DFT results

formula, space group, theory, result
LaZnBi2, I4/mmm, r2SCAN+rVV10, "bismuth 6s band centre (filled states only, Fermi level at zero) -11.40 eV; number of electrons in occupied 6p states per Bi atom 3.6; bismuth 6p band centre (filled states only, Fermi level at zero) -3.03 eV"
AgAmBaSe₃, "Cmcm, no. 63", r2SCAN+rVV10, "americium 5f band centre (filled states only, Fermi level at zero) -0.76 eV; number of electrons in occupied 4p states per Se atom 4.8; selenium 4p band centre (filled states only, Fermi level at zero) -2.43 eV"
As₃La₆Sb₂Te, "C2/m, no. 12", r2SCAN+rVV10, "antimony 5p band centre (filled states only, Fermi level at zero) -1.98 eV; number of electrons in occupied 4s states per As atom 1.5; arsenic 4s band centre (filled states only, Fermi level at zero) -10.35 eV; number of electrons in occupied 4p states per As atom 3.8; arsenic 4p band centre (filled states only, Fermi level at zero) -2.37 eV; number of electrons in occupied 5s states per Te atom 1.6"
AsGeTa, "P4/nmm, no. 129", r²SCAN, "arsenic 4s band centre (filled states only, Fermi level at zero) -11.63 eV; number of electrons in occupied 4p states per As atom 3.5; arsenic 4p band centre (filled states only, Fermi level at zero) -3.91 eV"
Bi₃SnTe₄Y₈, "R3̄m, no. 166", r2SCAN+rVV10, "tellurium 5p band centre (filled states only, Fermi level at zero) -4.43 eV"
Sb₃SnZn₃, "R3̄, no. 148", r2SCAN+rVV10, "antimony 5s band centre (filled states only, Fermi level at zero) -9.23 eV; number of electrons in occupied 5p states per Sb atom 4.1; antimony 5p band centre (filled states only, Fermi level at zero) -2.65 eV"
Bi₂La₆STe₃, "C2/m, no. 12", r2SCAN+rVV10, "sulfur 3p band centre (filled states only, Fermi level at zero) -4.70 eV"
AsCu₃S₂Se₂, "Fmm2, no. 42", r²SCAN, "selenium 4p band centre (filled states only, Fermi level at zero) -3.86 eV; number of electrons in occupied 3p states per S atom 4.7; sulfur 3p band centre (filled states only, Fermi level at zero) -4.51 eV"